Calculated properties

We ran r²SCAN on a (111) slab of η-Ti3NiAl2N (terminated by 3 Ti over NiN3) and found that its electron work function is 3.67 eV.
We ran LDA on Mg3ZnO4 (P-6m2) and found that its average volume per atom is 10.9 Å3/atom.
When SrSc(PO4)2 (C2/m) is calculated with r²SCAN, the average volume per atom is 13.9 Å3/atom.
We ran r2SCAN+rVV10 on ZrSe2S (P2_1/m) and found that its stiffness coefficient c44 is 16.2 GPa, its stiffness coefficient c55 is 4.9 GPa, its stiffness coefficient c66 is 29.3 GPa, its stiffness coefficient c15 is -2.0 GPa, its stiffness coefficient c25 is 1.4 GPa and its stiffness coefficient c35 is 2.4 GPa.